{"compound": "KFeZrS3", "space_group": "Cmcm", "method": "r²SCAN", "mean Bader charge (K) [e]": 0.84, "mean Bader charge (Fe) [e]": 0.80, "mean Bader charge (Zr) [e]": 2.03, "mean Bader charge (S) [e]": -1.22}
{"compound": "TiMn3", "space_group": "Cm", "method": "r²SCAN", "density [g/cm³]": 6.25, "cohesive energy [eV/atom]": 3.67, "states at Fermi level [per eV per atom]": 0.60}
{"compound": "SrAuGa", "space_group": "P2_13", "method": "r²SCAN", "density [g/cm³]": 7.50, "energy above competing phases [meV/atom]": 25, "cohesive energy [eV/atom]": 3.39, "states at Fermi level [per eV per atom]": 0.23}
{"compound": "GeSi2O2", "space_group": "C2", "method": "r²SCAN", "volume [Å³ per atom]": 17.0}
{"compound": "KScW2O8", "space_group": "P-3m1", "method": "r2SCAN+rVV10", "volume [Å³ per atom]": 17.0}
{"compound": "AgZnPdF6", "space_group": "C2/c", "method": "r²SCAN", "rms displacement at 298 K (Ag, a) [Å]": 0.133, "rms displacement at 298 K (Ag, b) [Å]": 0.120, "rms displacement at 298 K (Ag, c) [Å]": 0.110, "rms displacement at 298 K (Zn, a) [Å]": 0.110, "rms displacement at 298 K (Zn, b) [Å]": 0.104, "rms displacement at 298 K (Zn, c) [Å]": 0.144}
{"compound": "MnRuAl2", "space_group": "P4/mmm", "method": "r²SCAN", "bulk modulus [GPa]": 150}
{"compound": "C6H4BO2Cl", "space_group": "C2/c", "method": "r2SCAN+rVV10", "energy above hull [meV/atom]": 235, "cohesive energy [eV/atom]": 5.41, "density [g/cm³]": 1.67}